Simulation summary

Compound; Symmetry; Case; Functional; Mean nearest-neighbor separation [angstrom]; Shortest Ni–neighbor distance in the first coordination shell [angstrom]; Longest Ni–X distance (X = first-shell neighbor) [angstrom]
TiNiSi; F-43m; +2.4% uniaxial strain along [001], other dimensions held; DFT (PBEsol); 2.407; 2.407; 2.407